First-principles data

Formula & Symmetry & System & Method & Formation enthalpy [eV] \\
\hline
chalcopyrite ZnSiP2 & I-42d & neutral P vacancy, P-rich & r2SCAN meta-GGA & 3.4 \\